Simulation summary

## yttrium oxysulphate (C2/c)
r2SCAN meta-GGA results
ε_inf: 3.51
ionic part of the relative permittivity: 9.74
refractive index (RI): 1.87
n_max − n_min: 0.082
R (below E_g): 0.092
electronic polarisability: 11.5 Å³ per formula unit

## Pb2Se5 (lead selenide) (P1)
r2SCAN and r2SCAN+rVV10 results
ε_inf: 14.3
ionic part of the relative permittivity: 38.1
refractive index (RI): 3.78
n_max − n_min: 0.833
R (below E_g): 0.339
electronic polarisability: 37.7 Å³ per formula unit

## CsO5SeV (P21)
HSE06 hybrid DFT results
ε_inf: 2.97
refractive index (RI): 1.72
n_max − n_min: 0.047
R (below E_g): 0.070
electronic polarisability: 14.0 Å³ per formula unit

## Ca2ZrO4 (Pbam)
HSE06 hybrid DFT results
ε_inf: 3.60
refractive index (RI): 1.90
n_max − n_min: 0.084
R (below E_g): 0.096
electronic polarisability: 10.3 Å³ per formula unit

## WMoSe4 (Cmm2)
r2SCAN and r2SCAN+rVV10 results
ε_inf: 12.0
ionic part of the relative permittivity: 0.22
refractive index (RI): 3.46
n_max − n_min: 1.408
R (below E_g): 0.305
electronic polarisability: 23.7 Å³ per formula unit

## Sr2CoMoO6 (strontium cobalt molybdenum oxide) (C2/m)
HSE06 hybrid DFT results
ε_inf: 4.85
refractive index (RI): 2.20
n_max − n_min: 0.019
R (below E_g): 0.141
electronic polarisability: 16.6 Å³ per formula unit

## natrotantite (Na2O11Ta4)
HSE06 hybrid DFT results
ε_inf: 4.41
refractive index (RI): 2.10
n_max − n_min: 0.057
R (below E_g): 0.126
electronic polarisability: 25.9 Å³ per formula unit

## ungemachite (K3Na8Fe(NO3)2(SO4)6·6H2O)
r2SCAN+U+rVV10 and HSE06 results
ε_inf: 2.20
ionic part of the relative permittivity: 2.87
refractive index (RI): 1.48
n_max − n_min: 0.049
R (below E_g): 0.038
electronic polarisability: 56.4 Å³ per formula unit
observed: refractive index = 1.449 (ungemachite, at 589 nm, along c)